Calculated properties

| Compound | Symmetry | Functional | Result |
|---|---|---|---|
| Sr2Li3NaS4 | Cm, no. 8 | HSE06+BSE | exciton binding energy (lowest direct state) 0.683 eV; refractive index n at 589 nm with electron-hole interaction 2.223 |
| VY2AsO8 | I-4, no. 82 | HSE06+BSE | exciton binding energy (lowest direct state) 1.673 eV; reflectance at 589 nm 11.93 %; n(589 nm) 2.055 |